Formula & Space group & Case & Theory & Gd IS (vs. SmPd3 source) [mm/s] & e²qQ for Gd [mm/s] & Vzz(Gd) [×10²¹ V/m²] \\
\hline
Gd3Mg3AuTl2 & P-62m & gadolinium-155 Mössbauer spectra & r²SCAN & 0.42 & -3.20 & -7.27 \\